Computed values

Within DFT-r2SCAN, monoclinic Mo-Pt-Ni compound MoPt₂Ni₂ (space group C2/m, #12) is found to have a wavenumber of the lowest-lying optical phonon at the Brillouin zone centre (negative if imaginary) of 145.9 cm⁻¹.
Within DFT-r2SCAN, monoclinic AgAl₂O₇B₂ (space group C2, #5) is found to have a mean atomic volume of 12.8 Å³/atom.
Within DFT-r2SCAN, hexagonal scandium manganese gallium germanide ScMn₆GaGe₅ (space group P6̄m2, #187) is found to have a compression modulus of 131 GPa.
orthorhombic La-Mg-Ni compound La₃Mg₄Ni₄ (space group Immm, #71) was studied in DFT-r2SCAN, where its PDOS(E_F) of lanthanum 5d orbitals per eV per atom of La equals 0.86, its PDOS(E_F) of lanthanum 4f orbitals per eV per atom of La equals 0.089 and its PDOS(E_F) of nickel 3d orbitals per eV per atom of Ni equals 0.31.
Within DFT-r2SCAN, MoRu6Co3 (space group P3m1) (+3% biaxial strain in the (10-10) plane, other dimensions held) is found to have a total magnetic moment per atom of 0.59 μB per atom.
Within r2SCAN+rVV10, In3AsTe3 (space group Cm) (at 300 K) is found to have a median free path of the heat carriers of 24 nm, a median phonon group velocity (heat-carrying modes) of 1.3 km s⁻¹ and a median lifetime of heat-carrying phonons of 20 ps.
MnAl3 (space group I4/mmm) was studied in r2SCAN+DMFT at 600 K with a fixed double counting, where its percentage of magnetic-ion-derived states at the poorer edge of the DMFT gap E_g, reported as 0 if E_g is zero or set by a wide band equals 0.00 % and its DMFT lasting moment m averaged over the Mn sites equals 1.57 μ_B.
Within DFT-r2SCAN, LaAl(PO4)2 (space group P-3) is found to have a hole–LO-phonon Fröhlich coupling α_h of 7.23 and an effective LO phonon energy ħω_LO of 50 meV.
A vacant F site (VF) in trigonal RhSF (space group P3m1, #156) was studied in DFT-HSE06, where its (0/-) charge transition level above the VBM equals 1.38 eV and its (0/-) charge transition level below the CBM equals 0.67 eV.
Within rev-vdW-DF2, trigonal VSn₃S₃Se₅ (space group P3m1, #156) is found to have a ΔE_f of -0.26 eV/atom.
Within r2SCAN+rVV10, orthorhombic barium magnesium arsenide Ba₂MgAs₂ (space group Cmc2₁, #36) (at 300 K) is found to have an a-axis phonon thermal conductivity κ_ph of 2.8 W m⁻¹ K⁻¹, a phonon thermal conductivity along b of 1.4 W m⁻¹ K⁻¹ and a κ_L along c of 2.0 W m⁻¹ K⁻¹.
orthorhombic nickel iron tin oxide NiFeSnO₄ (space group Imma, #74) was studied in r2SCAN+U, where its EFG tensor eigenvalue V_zz for Sn equals 7.95 ×10²¹ V/m² and its η_Q(Sn) equals 0.98.